orthorhombic SrUO4: theory against experiment

Formation energy
- calculated, DFT (PBEsol): -3.211 eV/atom
- calculated, r²SCAN+rVV10: -3.464 eV/atom
- calculated, DFT (r2SCAN): -3.432 eV/atom
- expt.: -1988.4 kJ/mol, or -3.4347 eV/atom (formation enthalpy, β, 298 K, solution calorimetry)
- expt.: -469.9 kcal/mol, or -3.396 eV/atom (formation enthalpy, β, 298 K, solution calorimetry)